Simulation summary

* monoclinic WReS4 (Pm): PBE+D3(BJ) unit cell volume 213.5 Å³, number of atoms in the cell 12
* InGa4AlSb6 (P3m1): DFT (LDA) unit cell volume 346.8 Å³, number of formula units Z 1, volume per atom 28.90 Å³
* trigonal Fe7Ni2 (P-3m1): DFT (r2SCAN) unit cell volume (Z = 1) 104.5 Å³
* triclinic Hg4As5P3 (P1): AM05 cell volume V 308.5 Å³, number of atoms in the cell 12
* wurtzite CdTe (P63mc): AM05 cell volume 140.7 Å³, number of atoms in the cell 4, volume per atom 35.19 Å³
* rhombohedral HgMg4STe4 (R3m): hybrid DFT (HSE06) unit cell volume (hexagonal axes) 951.2 Å³, number of atoms in the cell 30
* monoclinic HfTi2Se6 (C2/m): DFT (PBEsol) cell volume (18 atoms) 412.9 Å³
* Sr2TiZrO6 (P4/mcc): DFT (PBEsol) unit cell volume 254.9 Å³, number of formula units Z 2, volume per atom 12.74 Å³
* CsCl-type ruthenium monoaluminide: rev-vdW-DF2 unit-cell volume (Z = 1) 26.76 Å³
* cubic NaBi2 (Fd-3m): DFT (PBEsol) volume of the conventional unit cell (Z = 8) 803.4 Å³
* hexagonal ZrW2MoSe8 (P-6m2): PBE+D3(BJ) unit cell volume (12 atoms) 249.9 Å³, volume per atom 20.83 Å³
* rhombohedral BeCd3S2Te2 (R3m): DFT (r2SCAN) unit cell volume (hexagonal axes, Z = 3) 647.1 Å³